Ag1 Ba2 N1 Pt1 (#123) was studied in r²SCAN+rVV10, where its ħω_p (intraband, unscreened) equals 3.75 eV, its lowest principal unscreened plasma frequency equals 3.24 eV, its energy of the lowest plasmon mode equals 10.11 eV, its −Re(ε)/Im(ε) at a wavelength of 633 nm equals 0.04, its solar absorptivity of the opaque material equals 53 % and its visible light transmittance of a 10 nm film equals 53 %.

Within MACE-MPA-0 (machine-learned potential), Mo2 Rh3 Ru1 Si2 (#107) (-1.6% axial strain in the [110] direction) is found to have a strain energy of 4.163 meV/atom and a σ_uniaxial (tensile > 0) of -6.228 GPa.

Within r2SCAN, Co1 Pt1 Rh14 (#38) is found to have a mean Bader charge on cobalt atoms of 0.55 e, a mean Bader charge on rhodium atoms of -0.01 e and a mean Bader charge on platinum atoms of -0.41 e.

LaH2Br (R-3m) was studied in HSE06+D3, where its calculated band gap E_g equals 3.2 eV.

Within G0W0 with spin-orbit coupling, ullmannite-type IrSbSe (#198) is found to have a calculated band gap E_g of 1.7 eV.

Within optPBE-vdW, a neutral vacant Ni site (Va(Ni)) (next to 2 Fe, 2 Mn and 8 Ni) in Fe1 Mn1 Ni6 (#123) (32-atom host supercell) is found to have a DOS near E_F (about ±0.4 eV) of 0.907 states/eV per atom, a spin polarisation of the electronic states near the Fermi level of -15.40 %, a net spin magnetization integrated over the cell of 37.45 μ_B and a largest local spin magnetic moment μ_spin of 3.294 μ_B.

a tetragonal CuAlTe2(110)/cubic GaSb(110) heterostructure was studied in r²SCAN+rVV10 with dielectric-dependent hybrid r²SCAN band edges (remark: this method missed its lab check), where its electron barrier from GaSb into CuAlTe2 equals 1.01 eV.

Within r²SCAN+rVV10, Cd1 Cs1 La1 Se3 (#63) is found to have a V/N of 33 Å³/atom.

Within HSE06, In3 K1 Mg3 Na2 Pb3 Se12 (#23) is found to have a calculated band gap E_g of 1.9 eV.

cuprous hexafluoroantimonate (CuSbF6) (#163) was studied in HSE06, where its calculated min. direct gap equals 0.86 eV, its calculated electronic band gap E_g with SOC included equals 0.83 eV and its calculated smallest direct gap including spin–orbit coupling (SOC) equals 0.83 eV.

Within r2SCAN, the (10-10) surface plane of B3 Ru2 (#194) (remark: on (10−10), with the saddle 0.26 eV below the gas) is found to have a DFT-r2SCAN reaction barrier for H2O dissociation starting from the free molecule and clean surface of 0.00 eV.

Within r²SCAN + spin-orbit coupling, Ba1 Li3 N3 Re1 (#148) is found to have a valence-band spin splitting of 0.00 meV, a coefficient α of the SOC-induced valence-band spin splitting of 0.00 eV Å, a spin splitting of the conduction band of 0.00 meV and a spin-splitting parameter α of the conduction band of 0.00 eV Å.

Within r2SCAN, the (001) surface of Ba4PdAu (C2/c) (6.4 Å film) is found to have a DOS near E_F (about ±0.2 eV) of 0.950 states/eV per atom.

Within PBEsol, Cd4 S4 Te1 Zn1 (#82) is found to have a lowest zone-center optical phonon frequency (negative if imaginary) of 49.82 1/cm.

Within DD-r²SCANH, Hf2 S5 Se1 Sn1 (#156) is found to have a calculated smallest valence-to-conduction band gap at the same k-point of 2.453 eV.

Within PBEsol, sodium aluminum iodide (NaAlI4) (#82) is found to have a bulk modulus K of 5 GPa.

Ni1 V1 Zr2 (#123) was studied in r2SCAN, where its nearest-neighbour Zr–Ni distance equals 2.80 Å and its nearest-neighbour Zr–V distance equals 2.88 Å.

Ag4 Pt5 Rh1 (#123) was studied in MACE-MPA-0 (machine-learned potential), where its enthalpy of formation equals 0.0 eV atom⁻¹.

Within r2SCAN, Fe1 Mn2 N1 Ni1 (#123) is found to have a magnetisation μ_0M of 2.13 T and a spin polarisation at the Fermi level of -34 %.

Interstitial H (H(i)) in zinc fluorotitanate (ZnTiF6) (#148) was studied in r²SCAN with HSE06 band edges, where its N_unpaired (q = +1) equals 0.00, its N_unpaired (q = 0) equals 1 and its N_unpaired (q = -1) equals 0.00.

Ba2 Bi1 Er1 O6 (#225) was studied in MACE-MPA-0 (machine-learned potential), where its lowest zone-center optical phonon frequency (negative if imaginary) equals -113.4 1/cm.

A random alloy of Y0.246Ho0.754N (#225) was studied in HSE06 (remark: 4f levels left out), where its calculated min. direct gap equals 1.41 eV and its calculated E_g bowing factor equals -0.01 eV.

A neutral vacant O site (Va(O)) in ferroelectric lithium metaniobate (O-rich limit) was studied in r2SCAN, where its defect formation energy equals 6.4 eV.

The (100) surface plane of Co1 Fe3 (#129) (thickness t = 8.4 Å) was studied in EV93, where its electron work function equals 3.4 eV.